Calculated properties

DFT-PBEsol run on Fe3Si (space group Fm-3m) finished: total magnetic moment = 4.97 μB/formula unit
r2SCAN+U run on Cs2CuCrCl6 (space group Fm-3m) finished: magnetic moment per formula unit = 0.00 μB